DFT results

LaYAgZn [F-43m, No. 216] was studied in r2SCAN, where its unit cell volume equals 406.5 Å³, its number of formula units Z equals 4 and its volume per atom equals 25.41 Å³.

1T-TaS2 was studied in LDA, where its cell volume V (3 atoms) equals 53.99 Å³.

Within MACE-MPA-0 (machine-learned potential), LaCrRh6 [P4/mmm] is found to have a conventional cell volume (Z = 1) of 125.4 Å³.

Within PBE+D3(BJ), Bi2Te3 [R-3m, No. 166] is found to have a unit cell volume (hexagonal axes) of 504.4 Å³, a number of formula units Z of 3 and a volume per atom of 33.63 Å³.

Within r2SCAN, LuYTl6 [P4/mmm] is found to have a volume of the conventional unit cell of 209.4 Å³, a number of atoms in the cell of 8 and a volume per atom of 26.17 Å³.

YLuTa2O8 [C2] was studied in r2SCAN, where its cell volume V (24 atoms) equals 290.5 Å³.

Within r2SCAN, honeycomb layered Na3SbCo2O6 is found to have a cell volume V of 261.3 Å³, a number of atoms in the cell of 24 and a volume per atom of 10.89 Å³.

TlGaSb2 [P4/mmm] was studied in PET-OMat-S (machine-learned potential) (remark: doubtful: it relaxed to a cell whose proportions differ from the given one's by over 8%), where its unit cell volume (4 atoms) equals 110.7 Å³.

Zr2RuPt5 [Pbam] was studied in r2SCAN, where its volume of the unit cell equals 256.3 Å³ and its number of formula units Z equals 2.

K2Te [Fm-3m] was studied in PBEsol, where its cell volume equals 524.3 Å³ and its number of atoms in the cell equals 12.

Cr6WSi [Pm-3, No. 200] was studied in BEEF-vdW, where its volume of the conventional unit cell (Z = 1) equals 98.97 Å³ and its volume per atom equals 12.37 Å³.

VSe [P-6m2] was studied in LDA, where its volume of the conventional unit cell (2 atoms) equals 29.30 Å³.

ferruccite (NaBF4) [Cmcm, No. 63] was studied in r2SCAN, where its unit cell volume (Z = 4) equals 279.3 Å³.

MgCd4Se5 [I-4, No. 82] was studied in r²SCAN+rVV10, where its cell volume V equals 557.6 Å³ and its number of formula units Z equals 2.

Within r2SCAN, Pa2Fe3Co [Cm] is found to have a unit-cell volume (12 atoms) of 196.7 Å³.

Within LDA, Pb2SnO3 [P21/m] is found to have a volume of the conventional unit cell of 223.1 Å³ and a number of atoms in the cell of 12.

TiMnRhSn [F-43m, No. 216] was studied in PBEsol, where its cell volume (Z = 4) equals 231.1 Å³ and its volume per atom equals 14.44 Å³.

Within MS2, ε-FeSi [P2_13, No. 198] is found to have a volume of the conventional unit cell (Z = 4) of 85.12 Å³.

Na2LaBiSeS3 [Pm, No. 6] was studied in optB88-vdW, where its cell volume equals 206.9 Å³, its number of atoms in the cell equals 8 and its volume per atom equals 25.86 Å³.

Al2PSb [C2/m, No. 12] was studied in PBEsol, where its conventional cell volume equals 154.3 Å³, its number of formula units Z equals 2 and its volume per atom equals 19.29 Å³.

Within r2SCAN, AgCu2PS4 [Pmn2_1, No. 31] is found to have a unit cell volume of 295.5 Å³ and a number of atoms in the cell of 16.

Within r2SCAN, Ti2In2P [R-3m] is found to have a unit cell volume (hexagonal axes) of 301.2 Å³ and a number of formula units Z of 3.

Hf4CN2S2 [P-3m1, No. 164] was studied in r²SCAN+rVV10, where its unit cell volume (9 atoms) equals 132.1 Å³ and its volume per atom equals 14.68 Å³.

Within r²SCANh, PbCd3S4 [Cm, No. 8] is found to have a conventional cell volume (16 atoms) of 415.9 Å³.

Bi15ScO24 [Pm, No. 6] was studied in r2SCAN, where its cell volume (Z = 1) equals 673.2 Å³.

Within HSE06, Si3GeN4 [Pm, No. 6] is found to have a unit cell volume of 103.4 Å³, a number of atoms in the cell of 8 and a volume per atom of 12.92 Å³.

NaBiO3 [R-3c, No. 167] was studied in r2SCAN, where its unit cell volume (hexagonal axes, 30 atoms) equals 395.5 Å³ and its volume per atom equals 13.18 Å³.

HfWC2 [P-6m2, No. 187] was studied in LDA, where its unit cell volume equals 44.55 Å³ and its number of formula units Z equals 1.

Within PBE, GeSiO4 [I4_1md, No. 109] is found to have a cell volume of 215.4 Å³ and a number of atoms in the cell of 24.

Within r²SCAN+rVV10, Li2CaSiO4 [I-42m] is found to have a volume of the unit cell of 161.6 Å³ and a number of formula units Z of 2.

Within PBEsol, Ba2Sr2PBr5 [Immm, No. 71] (remark: doubtful: two programs disagree under PBEsol) is found to have a conventional cell volume of 700.5 Å³, a number of formula units Z of 2 and a volume per atom of 35.02 Å³.

Within r2SCAN, Ba2SrB18 [P4/mmm, No. 123] is found to have a cell volume V of 228.9 Å³, a number of atoms in the cell of 21 and a volume per atom of 10.90 Å³.